Formula, Symmetry, Method, Remark, Result
Cu1 Ni1 Zr4, "I422, no. 97", r2SCAN, -, colour CIELAB (L*) 82; colour CIELAB (a*) 3; colour CIELAB (b*) 3; colour CIELAB (C*) 4
amorphous 68.4ZrO2·31.6Y2O3, -, r²SCAN+rVV10, a learned potential made the glass; this method failed its lab check; its conductivities tend to be low, Allen-Feldman thermal conductivity (600 K) 1.11 W/(m K)
Ba1 Cr1 O5 Sr2, "I4/mcm, no. 140", r²SCAN+U, -, vibrational free energy (50 K) 50 meV/atom; vibrational free energy (100 K) 48 meV/atom; vibrational free energy (200 K) 33 meV/atom; vibrational free energy (298 K) 10 meV/atom; vibrational free energy (600 K) -102 meV/atom; vibrational free energy (1000 K) -306 meV/atom
H3 S2, "P1, no. 1", HSE06+BSE, -, binding energy of the lowest direct exciton 2.255 eV; energy of the lowest bright exciton 3.882 eV; refractive index at 589 nm with excitons 1.917